Simulation summary

Within hybrid DFT (HSE06), CuAg2SiTe4 in I-42m is found to have a volume of the conventional unit cell of 462.4 Å³ and a number of formula units Z of 2.

Within DFT (LDA), Co2Ta in Fd-3m (remark: doubtful) is found to have a unit-cell volume of 285.3 Å³ and a number of formula units Z of 8.

ZnFr4P2 in R-3m was studied in HISS+SOC, where its unit cell volume (hexagonal axes, Z = 3) equals 939.0 Å³.

ordered In0.5Al0.25Ga0.25As0.25Sb0.75 in Amm2 was studied in LAK, where its conventional cell volume equals 515.4 Å³ and its number of atoms in the cell equals 16.